Simulation summary

Formula, Symmetry, Functional, Remark, Net moment per formula unit [μB]
TiGe2TeF6, Amm2, r2SCAN+D4, -, 0.00
olivine Cd2GeO4, -, DFT (r2SCAN), -, 0.00
KB2C4N, P1, r2SCAN+rVV10, -, 0.00
PtTiF4, Cmcm, r2SCAN+U, the magnetic order is undecided, 0.05